First-principles data

compound & symmetry & system & theory & remark & result \\
\hline
YScAu$_{2}$O$_{6}$ & P2/m, #10 & - & SevenNet-0 (machine-learned potential) & - & lowest optical phonon at the zone centre (negative if imaginary) 62.60 cm⁻¹ \\
Mg$_{2}$CuGa$_{8}$ & P4/mmm, #123 & - & DFT-r2SCAN & - & states at the Fermi level per eV per atom of its element (Cu 3d) 0.11; states at the Fermi level per eV per atom of its element (Ga 4s) 0.12; states at the Fermi level per eV per atom of its element (Ga 4p) 0.29 \\
rubidium oxide (111) on GST124(0001) & - & - & r2SCAN+rVV10 with HSE06 band edges & - & valence offset (film less substrate) -0.38 eV \\
ThRu2Si2 & I4/mmm & - & DFT-r2SCAN & - & electrons per atom (filled shells, Th 6d) 2.7; band centre from the Fermi level (filled shells, Th 6d) -2.98 eV; electrons per atom (filled shells, Th 5f) 0.5; band centre from the Fermi level (filled shells, Th 5f) -2.10 eV; electrons per atom (filled shells, Ru 4d) 7.5; band centre from the Fermi level (filled shells, Ru 4d) -2.65 eV \\
SrSnV2O8 & P-3m1 & - & r2SCAN shifted to the HSE06 gap & - & refractive index at long wavelengths 1.89; electronic permittivity 3.56; refractive index at 589 nm 1.93; birefringence at long wavelengths 0.079; birefringence at 589 nm 0.082; Abbe number 28 \\
CrPdP & P-62m & - & DFT-r2SCAN & - & permittivity at 633 nm (ε1) 6.1; permittivity at 633 nm (ε2) 20 \\
AlGaN (12.5% Al)/AlGaN (81.25% Al) heterojunction, strained to Al$_{0.125}$Ga$_{0.875}$N (0001) & - & - & HSE06 + SOC & - & electron barrier from the first layer into the second 0.873 eV; calculated first layer's gap 3.49 eV; calculated second layer's gap 4.73 eV \\
LaGaBi$_{2}$ & P6/mmm, #191 & - & r2SCAN+rVV10 & - & absorption of a small sphere in water (400 to 700 nm) 15 μm²/μm³; absorption of a small sphere in water (700 to 1350 nm) 5.1 μm²/μm³ \\
tetragonal AgCdF4 & #140 & - & DFT-HSE06 & - & sizes of the largest moments within atomic spheres (Ag) 0.63 μB \\
TiTaMn & Imma & - & DFT-r2SCAN & - & mean Bader charge (Ti) 1.21 e; mean Bader charge (Ta) -0.35 e; mean Bader charge (Mn) -0.86 e \\
KReF6 & Fm-3m & - & DFT-r2SCAN & - & spin polarisation near the Fermi level 100 %; largest spin moment on one atom 1.687 μB \\
LaTmO3 & Pnma & - & DFT-r2SCAN & - & formation energy -3.85 eV/atom \\
LuScPd & I4122 & - & DFT-r2SCAN & - & magnetic moment 0.00 μB/atom \\
SrSm$_{2}$Se$_{4}$ & I$\bar{4}$2d, #122 & (112)-oriented surface & DFT-r2SCAN & - & surface energy 0.65 J/m2 \\
zinc germanium arsenide (101) on copper indium diselenide (101), coincidence cell 2 & - & - & r2SCAN+rVV10 with dielectric-dependent hybrid r2SCAN band edges & this method missed its lab check & valence offset (film less substrate) 0.46 eV; conduction offset (film less substrate) 0.66 eV \\
YNiAl5 & P4/mmm & - & MACE-MPA-0 (machine-learned potential) & - & lowest optical phonon at the zone centre (negative if imaginary) 137.7 cm⁻¹ \\
AuSc6S4 & Cmcm & - & DFT-r2SCAN & - & colour CIELAB (L*) 75; colour CIELAB (a*) 2; colour CIELAB (b*) 14; colour CIELAB (C*) 14 \\
ZnPt$_{2}$Si$_{2}$ & C2/m, #12 & - & DFT (LDA) & doubtful: it includes the strain energy of another functional's geometry & formation energy -0.52 eV/atom \\
V$_{12}$FeSi$_{3}$ & Pmmm, #47 & - & DFT-r2SCAN & - & field gradient Vzz (Fe) 0.33 ×10²¹ V/m²; field gradient's asymmetry (Fe) 0.14 \\
La$_{4}$Ti$_{3}$O$_{12}$ & P$\bar{1}$, #2 & - & DFT-r2SCAN & - & distance to the next valence band 0.03 eV \\
RbNaTlF$_{3}$ & P2$_{1}$/m, #11 & - & DFT-r2SCAN & - & formation energy -2.51 eV/atom \\
BaCaIn2Al2Te8 & P422 & -3% biaxial strain in the (001) plane & DFT-PBEsol & - & calculated smallest direct gap 0.708 eV \\
Ba$_{2}$CuS$_{3}$ & Immm, #71 & - & DFT-PBEsol & - & density of states within about 0.2 eV of the Fermi level 0.111 states/eV per atom; shear modulus (Hill average) 27.32 GPa; Young's modulus (Hill average) 69.75 GPa; Poisson's ratio (Hill average) 0.277; longitudinal speed of sound in a polycrystal 4.352 km/s; transverse speed of sound in a polycrystal 2.419 km/s \\
Nb$_{2}$B$_{3}$(010)/indium(I) bromide (010) stack & - & - & r2SCAN+rVV10 & this method failed a lab check: work of separation & work of separation 1.27 J/m² \\